According to DFT (r2SCAN), KO3At (space group R3c, no. 161) has a calculated energy gap of 1.77 eV. According to hybrid DFT (HSE06), Ba2AgCo3F12 (space group C2/m, no. 12) has a calculated energy gap of 2.12 eV. According to hybrid DFT (HSE06), ordered Ta0.5Nb0.5Mo4 (space group Cmmm, no. 65) ((001) biaxial strain, ε = +2%) has a calculated energy gap of 0.00 eV. At the hybrid DFT (HSE06) level, C2H6NO4RbS2 (space group P21/c) shows a calculated energy gap of 7.11 eV. According to DD-r²SCANH, InSbS4 (space group I-4, no. 82) has a calculated energy gap of 3.39 eV. According to hybrid DFT (HSE06), Zr2Te4O11Br2 (space group P-1, no. 2) has a calculated energy gap of 3.65 eV. According to hybrid DFT (HSE06), ferroelectric lithium metatantalate (uniaxial [0001] strain of +3%) has a calculated energy gap of 4.85 eV. Measurements on unstrained LiTaO3 (R3c) find a band gap of 4.8 eV. At the hybrid DFT (HSE06) level, dicalcium stannide (Ca2Sn) (space group Pnma, no. 62) shows a calculated energy gap of 0.44 eV. In the lab, Ca2Sn (Pnma) shows a band gap of 0.9 eV (298 K, from conductivity slope or optical absorption edge, not stated which). At the DFT (r2SCAN) level, Ag5SnSe6 (space group C2/m, no. 12) shows a calculated energy gap of 0.00 eV. At the HSE12 level, Pt2Ni5Al7 (space group P2/m, no. 10) shows a calculated energy gap of 0.00 eV. At the PBEsol+SOC level, manganese monoboride (MnB) (space group Cmcm, no. 63) shows a calculated energy gap of 0.00 eV. Experimentally, MnB (Pnma) has a band gap of 0 eV (a metal, no gap). According to DFT (r2SCAN), Ni11Ge3Si3 (space group P-62m, no. 189) has a calculated energy gap of 0.00 eV.